formula & symmetry & case & theory & remark & result & lab value \\
\hline
Li$_{10}$N$_{3}$Br & P$\bar{6}$m2 & - & r2SCAN & - & calculated band gap 1.94 eV & - \\
amorphous Si$_{21}$Te$_{79}$ & - & - & r2SCAN with HSE06's shift & a learned potential made the glass & refractive index at 1550 nm 3.584 & - \\
TaRuAs & F$\bar{4}$3m & - & r2SCAN & - & highest polar longitudinal frequency 305 cm-1 & - \\
Fr$_{2}$LiCeI$_{6}$ & Fm$\bar{3}$m & - & r2SCAN+U & - & field gradient Vzz (Fr) 0.00 ×10²¹ V/m²; field gradient Vzz (Li) 0.00 ×10²¹ V/m²; field gradient Vzz (Ce) 0.00 ×10²¹ V/m²; field gradient Vzz (I) 12.9 ×10²¹ V/m²; field gradient's asymmetry (I) 0.00; quadrupole coupling size (I) 214 MHz & - \\
YbRhSn & P$\bar{6}$2m & - & r2SCAN & - & calculated band gap 0.00 eV & - \\
VS$_{3}$ & P2$_{1}$/m & - & r2SCAN+rVV10 & - & net moment 0.00 μB per atom & - \\
TlFeO3 & Pnma & - & r2SCAN+U & - & electrons per atom (filled shells, Tl 6s) 0.8; band centre from the valence band top (filled shells, Tl 6s) -5.56 eV; electrons per atom (filled shells, Tl 6p) 0.7; band centre from the valence band top (filled shells, Tl 6p) -3.35 eV; electrons per atom (filled shells, Fe 3d) 5.6; band centre from the valence band top (filled shells, Fe 3d) -5.65 eV & - \\
hexagonal MoTe$_{2}$ & - & Sb$_{\mathrm{Te}}$, defect formation energy minimized over growth conditions & r2SCAN+rVV10 with HSE06 band edges & further charges may be stable & formation energy with Fermi level in mid gap 0.63 eV & - \\
Sm$_{2}$O$_{2}$S & P$\bar{3}$m1 & - & r2SCAN & - & electronic permittivity 4.85; ionic permittivity 8.46; refractive index 2.20; birefringence 0.005; reflectance below the gap 0.141; electronic polarisability 11.9 Å³ per formula unit & - \\
Ag$_{2}$TiV$_{2}$Te$_{6}$ & C2/m & - & r2SCAN+rVV10 & - & mean Bader basin volume (Ag) 20.5 Å³; mean Bader basin volume (Ti) 11.2 Å³; mean Bader basin volume (V) 12.2 Å³; mean Bader basin volume (Te) 34.2 Å³ & - \\
ScPd5P & P4/mmm & - & r2SCAN & - & volume 15.3 Å³ per atom & - \\
SiO$_{2}$ & I$\bar{4}$2d & - & r2SCAN & - & density 2.99 g/cm³; energy above competing phases 94 meV/atom; cohesive energy 6.38 eV/atom & SiO2 (quartz, P3121): cohesive energy = 1851 kJ/mol, or 6.395 eV per atom (0 K); SiO2 (γ-tridymite (orthorhombic)): density = 2.26 g/cm³ (293 K) \\
Fr$_{2}$CsH$_{3}$ & I4/mmm & - & PET-MAD-S 1.6 (machine-learned potential) & - & volume 32.7 Å³ per atom & - \\
PdPtF6 & P21/c & - & r2SCAN & - & rms displacement along one axis at 298 K (Pd) 0.095 Å; rms displacement along one axis at 298 K (Pt) 0.088 Å; rms displacement along one axis at 298 K (F) 0.126 Å & - \\
Hf$_{2}$Zr$_{2}$C$_{3}$O & R$\bar{3}$m & - & r2SCAN & - & elastic constant (C11) 455 GPa; elastic constant (C12) 109 GPa; elastic constant (C13) 125 GPa; elastic constant (C33) 404 GPa; elastic constant (C44) 153 GPa; elastic constant (C14) -9.5 GPa & - \\
ZnIn$_{2}$SeS$_{3}$ & P1 & at a temperature of 300 K & r2SCAN+rVV10 & - & cubic forces at classical thermal displacements percent of harmonic 19; four phonon percent of heat carrying phonons scattering 9; tunnelling percent of conductivity 1 & - \\
C$_{16}$H$_{8}$Cl$_{2}$Cu$_{2}$N$_{4}$O$_{2}$ & P$\bar{1}$ & - & r2SCAN+SOC & The undoped crystal's own electrons and holes change the coefficient by 10 μV/K or more up to 10¹⁹ per cm³ at 300 K, up to 10²⁰ at 600 K and up to 10²¹ at 900 K, and the second set's often at heavier doping and lower temperature too. Those values hang on the gap, and on giving electrons and holes the same relaxation time. r2SCAN usually makes a gap too narrow. HSE06 gives these bands a gap of 0.80 eV; The holes are so heavy that they may hop rather than move in bands, which the calculation assumes & undoped conductivity over relaxation time (best conducting, 300 K) 0.044 ×10¹⁸ per Ω m s; undoped conductivity over relaxation time (best conducting, 600 K) 0.98 ×10¹⁸ per Ω m s; undoped conductivity over relaxation time (best conducting, 900 K) 3.0 ×10¹⁸ per Ω m s; undoped conductivity over relaxation time (second, 300 K) 0.022 ×10¹⁸ per Ω m s; undoped conductivity over relaxation time (second, 600 K) 0.24 ×10¹⁸ per Ω m s; undoped conductivity over relaxation time (second, 900 K) 0.44 ×10¹⁸ per Ω m s & - \\
MoNi$_{6}$Zn & Pmm2 & - & r2SCAN & - & unscreened plasma energy of free electrons 2.72 eV; least unscreened plasma energy over polarisations 2.35 eV; lowest plasmon 14.12 eV; plasmonic quality −ε1/ε2 at 633 nm 0.28; sunlight absorbed by an opaque piece 32 %; daylight through a 10 nm film 13 % & - \\
Ca$_{2}$MgAl$_{2}$Si$_{3}$O$_{12}$ & P1 & hole carriers & r2SCAN+SOC & The holes are so heavy that they may hop rather than move in bands, which the calculation assumes & highest power factor over relaxation time (300 K) 9.1 ×10¹⁰ W/(m K² s); highest power factor over relaxation time (600 K) 9.4 ×10¹⁰ W/(m K² s); highest power factor over relaxation time (900 K) 9.6 ×10¹⁰ W/(m K² s) & - \\
bcc W(111)/YSF(0001), fit 2 & - & - & r2SCAN+rVV10 & this method failed a lab check: work of separation & work of separation 0.985 J/m² & - \\
monoclinic Rb$_{2}$KYF$_{6}$ & - & - & HSE06 & - & electronic permittivity 1.95; refractive index 1.40; birefringence 0.004; reflectance below the gap 0.027; electronic polarisability 11.3 Å³ per formula unit & - \\
cubic HfO$_{2}$(111) (distorted by relaxation)/Mo$_{2}$N(001) & - & - & r2SCAN+rVV10 & it rests on a soft mode; this method missed its lab check & static permittivity of the film along the normal 38.9 & - \\
Bi$_{2}$PtIrO$_{8}$ & P2/m & - & r2SCAN & - & plasma frequency 2.65 eV; rms Fermi velocity 4.72 ×10⁵ m/s; resistivity times mean free path 34.7 ×10⁻¹⁶ Ω m²; lowest plasma frequency 0.85 eV; highest plasma frequency 4.03 eV; resistivity times mean free path along best axis 15.8 ×10⁻¹⁶ Ω m² & - \\
In$_{0.938}$V$_{0.062}$N & P6$_{3}$mc & random-alloy phase & r2SCAN & - & mean sizes of spin moments in atomic spheres (V) 1.19 μB & - \\